Computed values

## monoclinic TaNbAsP (Cm)
rev-vdW-DF2 results
energy of mixing from Nb2AsP and Ta2AsP in the Cm structure: 1.635 meV/atom